Calculated properties

formula  symmetry  case  theory  remark  result  experiment
monoclinic Al2Ca5O14Si3  C2/c, no. 15  -  r2SCAN shifted to the HSE06 gap  -  nb(589 nm) 1.78; refractive index n at 589 nm for polarisation normal to (100) 1.78; index of refraction along c at a wavelength of 589 nm 1.80  -
Ta2AlC(0001) on SnSe(111) [Cmcm]  -  -  r2SCAN+rVV10  this method failed a lab check: work of separation  interfacial work of separation 3.01 J/m²  -
Sr2La4Mg2RuO12  P4/nmm  -  r2SCAN  -  Sr 4d projected DOS at the Fermi level (states/eV per Sr atom) 0.024; La 5d projected DOS at the Fermi level (states/eV per La atom) 0.002; La 4f projected DOS at the Fermi level (states/eV per La atom) 0.001; Ru 4d projected DOS at the Fermi level (states/eV per Ru atom) 0.92; O 2p projected DOS at the Fermi level (states/eV per O atom) 0.034  -
hexagonal BaGaNi2  P6_3/mmc, no. 194  -  r2SCAN  -  barium electric field gradient (Vzz) -19.1 ×10²¹ V/m²; quadrupole asymmetry parameter for barium 0.00; absolute value of eQV_zz/h at the barium nucleus 109 MHz; Ba NQR frequency ν_NQR (highest line) 54.4 MHz; nickel electric field gradient (Vzz) 4.62 ×10²¹ V/m²; quadrupole asymmetry parameter for nickel 0.00  -
tetragonal MgNiSc2  P4/mmm, no. 123  -  PBEsol+DMFT  -  largest screened d-shell local moment in the paramagnetic phase 0.078 μ_B; max. instantaneous d moment 1.018 μ_B; quasi-particle mass in units of the bare band mass 1.097  -
orthorhombic BaLa2O10Ti3  Cmcm, no. 63  electron carriers  r2SCAN + SOC  -  maximum PF/τ at 300 K 4.1 ×10¹⁰ W/(m K² s); maximum PF/τ at 600 K 8.4 ×10¹⁰ W/(m K² s); maximum PF/τ at 900 K 14 ×10¹⁰ W/(m K² s)  -
rhombohedral Ge2Mg  R-3m, no. 166  -  PBEsol  -  D(E) averaged from about 0.2 eV below to about 0.2 eV above EF 0.266 states/eV per atom; Fermi velocity averaged over the Fermi surface 7.894 10⁵ m/s; VRH shear modulus G 28.60 GPa; Hill Young's modulus EH 73.34 GPa; elastic stiffness coefficient c11 103.4 GPa; elastic stiffness coefficient c12 32.33 GPa  -
monoclinic zinc diphosphide  -  S_{P} defect, site 4e at 0.38 0.57 0.72, in the growth that favours it most  r2SCAN with HSE06 band edges  -  defect formation energy of the +1 charge state for EF at the valence band edge 1.11 eV; defect formation energy of the 0 charge state for EF at the valence band edge 1.68 eV; defect formation energy of the -1 charge state for EF at the valence band edge 2.74 eV  -
tetragonal BIr2RuY  P4/mmm, no. 123  -  r2SCAN  -  CIELAB lightness L* 75; a* (CIELAB colour) -3; yellowness (b*) -4; chroma (C*ab) 5  -
beta-cobalt pyroarsenate  C2/m, no. 12  -  PBEsol  doubtful: it relaxed to a cell whose proportions differ from the given one's by over 8%  E_form -0.99 eV per atom  -
monoclinic Ge4Ni3  C2/m, no. 12  -  r2SCAN  -  Ni 3d projected DOS at the Fermi level (states/eV per Ni atom) 0.44; Ge 4s projected DOS at the Fermi level (states/eV per Ge atom) 0.048; Ge 4p projected DOS at the Fermi level (states/eV per Ge atom) 0.30  -
KNbO3  Pm-3m  -  HSE06  -  theoretical electronic band gap 2.87 eV  -
rhombohedral K29Li3Si32  R-3, no. 148  no spin  r2SCAN+rVV10  -  calculated density 1.75 g/cm3; atomization energy per atom 3.06 eV per atom  -
orthorhombic Si6Sr  Cmcm, no. 63  -  r2SCAN  -  modulus of rigidity 55.4 GPa; elastic modulus 135 GPa; ν 0.22; calculated density 3.15 g/cm3; K 80.2 GPa; universal anisotropy factor AU 0.16  -
tetragonal AlPb2Ti5  I4/mcm, no. 140  (101) surface, 11.6 Å film  r2SCAN+SOC  -  D(E) averaged from about 0.2 eV below to about 0.2 eV above EF 1.147 states/eV per atom  -
Cu on GaAs(110)  -  -  r2SCAN with HSE06 band edges  this method failed a lab check: a barrier's change between two contacts on one III–V crystal; this method failed a lab check: a barrier's change between two nitrides or other such compounds on Si or Ge  barrier height ΦBn 0.592 eV; barrier height ΦBp 0.634 eV  Cu on GaAs: Schottky barrier for electrons 0.85 eV (n-type), Schottky barrier for holes 0.45 eV (single crystal, (100) face, p-type, I-V)
cubic BaKPb4  F-43m, no. 216  -  r2SCAN  -  bare plasma frequency ωpl 6.31 eV; root mean square (RMS) electron velocity on the Fermi surface 10.4 ×10⁵ m/s; ρ0 × λ 13.3 ×10⁻¹⁶ Ω m²  -
tetragonal Fe6RhSi  P4/mmm, no. 123  -  r2SCAN  -  Fe 3d projected DOS at the Fermi level (states/eV per Fe atom) 0.73; Rh 4d projected DOS at the Fermi level (states/eV per Rh atom) 0.25; Si 3p projected DOS at the Fermi level (states/eV per Si atom) 0.26  -
La2Rh3AuGa4  P-4m2  -  r2SCAN  -  wavelength of the reflectance dip 650 nm; dip reflectance 52 %  -
Li2MgCdBiSb  Pmm2  -  r2SCAN+D3(BJ)  -  theoretical electronic band gap 0.84 eV  -
orthorhombic FeNi4Pt3  Immm, no. 71  -  r2SCAN  metallic, and in good metals electrons carry most of the heat  Pugh ratio (K/G) 2.36; longitudinal sound velocity 4.98 km/s; shear sound velocity 2.59 km/s; average acoustic velocity 2.90 km/s; Debye temperature TD 370 K; theoretical minimum κL 1.0 W m⁻¹ K⁻¹  -
Na2Y3(TeO3)4Cl3  C2/c  -  r2SCAN + SOC  -  r2SCAN-calculated gap including spin-orbit effects 3.91 eV  -
tetragonal RuV8  I4/mmm, no. 139  (101) surface, 11.2 Å film  r2SCAN  -  D(E) averaged from about 0.2 eV below to about 0.2 eV above EF 1.183 states/eV per atom  -
monoclinic Ca2F8MgSr  P2/m, no. 10  -  r2SCAN  has imaginary modes  largest imaginary phonon frequency -87 cm⁻¹; highest lattice vibrational frequency 497 cm⁻¹; highest Γ-point LO phonon wavenumber 497 cm⁻¹  -